{"compound": "ScIr3Si7", "space_group": "#167", "method": "r2SCAN+SOC", "remark": "The undoped crystal's own electrons and holes change the coefficient by 10 μV/K or more up to 10²⁰ per cm³ at 300 K, up to 10²⁰ at 600 K and up to 10²⁰ at 900 K, and the second set's often at heavier doping and lower temperature too. Those values, of which some even have their sign reversed, hang on the overlap, and on giving electrons and holes the same relaxation time. HSE06 gives these bands no gap", "intrinsic conductivity per unit relaxation time (σ/τ) at T = 300 K [×10¹⁸ per Ω m s]": 12, "intrinsic conductivity per unit relaxation time (σ/τ) at T = 600 K [×10¹⁸ per Ω m s]": 13, "intrinsic conductivity per unit relaxation time (σ/τ) at T = 900 K [×10¹⁸ per Ω m s]": 16}
{"compound": "Cs2In3", "space_group": "#139", "method": "HSE06+SOC", "intrinsic conductivity per unit relaxation time (σ/τ) at T = 300 K [×10¹⁸ per Ω m s]": 0.21, "intrinsic conductivity per unit relaxation time (σ/τ) at T = 600 K [×10¹⁸ per Ω m s]": 1.9, "intrinsic conductivity per unit relaxation time (σ/τ) at T = 900 K [×10¹⁸ per Ω m s]": 4.6}
{"compound": "chalcopyrite AgInTe2", "method": "r2SCAN+SOC", "remark": "The undoped crystal's own electrons and holes change the coefficient by 10 μV/K or more up to 10¹⁸ per cm³ at 600 K and up to 10¹⁹ at 900 K, and the second set's often at heavier doping and lower temperature too. Those values, of which some even have their sign reversed, hang on the gap, and on giving electrons and holes the same relaxation time. r2SCAN usually makes a gap too narrow. HSE06 gives these bands a gap of 0.79 eV", "a-axis electrical conductivity per relaxation time σ/τ of the undoped material at 300 K [×10¹⁸ per Ω m s]": 0.00030, "a-axis electrical conductivity per relaxation time σ/τ of the undoped material at 600 K [×10¹⁸ per Ω m s]": 0.046, "a-axis electrical conductivity per relaxation time σ/τ of the undoped material at 900 K [×10¹⁸ per Ω m s]": 0.31, "undoped electrical conductivity over relaxation time along the c axis at 300 K [×10¹⁸ per Ω m s]": 0.00033, "undoped electrical conductivity over relaxation time along the c axis at 600 K [×10¹⁸ per Ω m s]": 0.049, "undoped electrical conductivity over relaxation time along the c axis at 900 K [×10¹⁸ per Ω m s]": 0.32}
{"compound": "AgZn3InS5", "space_group": "#1", "method": "r2SCAN+SOC", "intrinsic conductivity per unit relaxation time (σ/τ) at T = 900 K [×10¹⁸ per Ω m s]": 0.00013}
{"compound": "Ba8Bi4OF2", "space_group": "I4/mmm", "method": "r2SCAN+SOC", "remark": "The undoped crystal's own electrons and holes change the coefficient by 10 μV/K or more up to 10¹⁹ per cm³ at 300 K, up to 10¹⁹ at 600 K and up to 10²⁰ at 900 K, and the second set's often at heavier doping and lower temperature too. Those values hang on the gap, and on giving electrons and holes the same relaxation time. r2SCAN usually makes a gap too narrow. HSE06 gives these bands a gap of 0.38 eV", "a-axis electrical conductivity per relaxation time σ/τ of the undoped material at 300 K [×10¹⁸ per Ω m s]": 1.2, "a-axis electrical conductivity per relaxation time σ/τ of the undoped material at 600 K [×10¹⁸ per Ω m s]": 3.2, "a-axis electrical conductivity per relaxation time σ/τ of the undoped material at 900 K [×10¹⁸ per Ω m s]": 5.4}
{"compound": "Cd2TeSe", "space_group": "#156", "method": "HSE06+SOC", "a-axis electrical conductivity per relaxation time σ/τ of the undoped material at 600 K [×10¹⁸ per Ω m s]": 0.0014, "a-axis electrical conductivity per relaxation time σ/τ of the undoped material at 900 K [×10¹⁸ per Ω m s]": 0.032, "undoped electrical conductivity over relaxation time along the c axis at 600 K [×10¹⁸ per Ω m s]": 0.0011, "undoped electrical conductivity over relaxation time along the c axis at 900 K [×10¹⁸ per Ω m s]": 0.027}
{"compound": "BaGa2H2", "space_group": "#164", "method": "r2SCAN+SOC", "remark": "The undoped crystal's own electrons and holes change the coefficient by 10 μV/K or more up to 10²⁰ per cm³ at 300 K, up to 10²⁰ at 600 K and up to 10²⁰ at 900 K, and the second set's often at heavier doping and lower temperature too. Those values, of which some even have their sign reversed, hang on the overlap, and on giving electrons and holes the same relaxation time. r2SCAN can close a real gap. HSE06 gives these bands no gap", "intrinsic conductivity per unit relaxation time (σ/τ) at T = 300 K [×10¹⁸ per Ω m s]": 28, "intrinsic conductivity per unit relaxation time (σ/τ) at T = 600 K [×10¹⁸ per Ω m s]": 30, "intrinsic conductivity per unit relaxation time (σ/τ) at T = 900 K [×10¹⁸ per Ω m s]": 34}
{"compound": "Ag2SiP2", "space_group": "#122", "method": "HSE06+SOC", "intrinsic conductivity per unit relaxation time (σ/τ) at T = 300 K [×10¹⁸ per Ω m s]": 6.3e-06, "intrinsic conductivity per unit relaxation time (σ/τ) at T = 600 K [×10¹⁸ per Ω m s]": 0.0069, "intrinsic conductivity per unit relaxation time (σ/τ) at T = 900 K [×10¹⁸ per Ω m s]": 0.092}